Calculated properties

When CaIrGe2 (Cmcm) is calculated with DFT (r2SCAN), the field gradient Vzz (Ca) is -3.07 ×10²¹ V/m², the field gradient's asymmetry (Ca) is 0.80, the quadrupole coupling size (Ca) is 3.03 MHz, the highest NQR line (Ca) is 0.605 MHz, the field gradient Vzz (Ge) is 9.57 ×10²¹ V/m² and the field gradient's asymmetry (Ge) is 0.44.

When CoAu2Zn8 (Immm) is calculated with DFT (r2SCAN), the field gradient Vzz (Co) is -3.83 ×10²¹ V/m², the quadrupole coupling size (Co) is 38.9 MHz and the highest NQR line (Co) is 7.85 MHz.

When Sc₂Co₃Ga₉ (C2/c) is calculated with DFT (r2SCAN), the field gradient Vzz (Sc) is 0.63 ×10²¹ V/m², the field gradient's asymmetry (Sc) is 0.17, the quadrupole coupling size (Sc) is 3.34 MHz and the highest NQR line (Sc) is 0.714 MHz.

We ran r²SCAN+rVV10 on AgHgTeI (R3m) and found that its field gradient Vzz (Ag) is -3.86 ×10²¹ V/m², its field gradient's asymmetry (Ag) is 0.00, its field gradient Vzz (Te) is -22.8 ×10²¹ V/m², its field gradient's asymmetry (Te) is 0.00, its field gradient Vzz (I) is 5.05 ×10²¹ V/m² and its field gradient's asymmetry (I) is 0.00.

When ordered CaCu₂Sn₁.₅Ge₀.₅ (P-4m2) is calculated with DFT (r2SCAN), the field gradient Vzz (Ca) is 0.97 ×10²¹ V/m², the field gradient's asymmetry (Ca) is 0.17, the quadrupole coupling size (Ca) is 0.959 MHz, the highest NQR line (Ca) is 0.205 MHz, the field gradient Vzz (Ge) is -8.44 ×10²¹ V/m² and the field gradient's asymmetry (Ge) is 0.00.

When Ni₄PdAu (F-43m) is calculated with DFT (r2SCAN), the field gradient Vzz (Ni) is 1.72 ×10²¹ V/m², the field gradient's asymmetry (Ni) is 0.00, the quadrupole coupling size (Ni) is 6.74 MHz, the highest NQR line (Ni) is 3.37 MHz, the field gradient Vzz (Pd) is 0.00 ×10²¹ V/m² and the field gradient Vzz (Au) is 0.00 ×10²¹ V/m².

We ran DFT (r2SCAN) on Y₄Ti₃GeO₁₄ (R-3m) and found that its field gradient Vzz (Ti) is 3.88 ×10²¹ V/m², its field gradient's asymmetry (Ti) is 0.01, its quadrupole coupling size (Ti) is 23.2 MHz, its highest NQR line (Ti) is 4.96 MHz, its field gradient Vzz (Ge) is 2.57 ×10²¹ V/m² and its field gradient's asymmetry (Ge) is 0.00.

We ran DFT (r2SCAN) on Y₄NiSn₈ (Pmm2) and found that its field gradient Vzz (Ni) is -1.19 ×10²¹ V/m², its field gradient's asymmetry (Ni) is 0.57, its quadrupole coupling size (Ni) is 4.65 MHz and its highest NQR line (Ni) is 2.45 MHz.